Computed values

[DFT (PBEsol)] MgCdGe2Bi2As2 in #5: cell volume V (16 atoms) = 460.3 Å³, volume per atom = 28.77 Å³